Simulation summary

- Y5PdTe4 [I4/m]: r²SCAN+rVV10 density of states at the Fermi level with spin-orbit coupling 0.62 per eV per atom
- tellurohauchecornite (BiNi9TeS8): DFT (r2SCAN) density of states at the Fermi level with spin-orbit coupling 0.49 per eV per atom
- Ca3LaIr2 [C2/m]: DFT (r2SCAN) density of states at the Fermi level with spin-orbit coupling 0.54 per eV per atom, binding energy per atom relative to free atoms (SOC included) 4.24 eV per atom
- Pt2Ag3 [Pm]: DFT (r2SCAN) density of states at the Fermi level with spin-orbit coupling 0.46 per eV per atom